Simulation summary

Calculations on orthorhombic calcium titanate with r²SCAN yield a mean polar phonon of 89 meV and a mean phonon of 43 meV.